Calculated properties

crystal, symmetry, functional, result
Pd₃AgCu₂, P3̄m1, EAM (force field), volume of the unit cell 85.89 Å³; number of atoms in the cell 6
Li₃FeP₈O₂₄, C2, r2SCAN+U, volume of the unit cell 841.0 Å³; number of formula units Z 2
YRhP, P6₃/mmc, r²SCAN, volume of the unit cell 111.3 Å³; number of atoms in the cell 6; volume per atom 18.55 Å³
pyroxene CaMnGe₂O₆, -, r2SCAN+U+rVV10, volume of the unit cell 490.0 Å³; number of atoms in the cell 40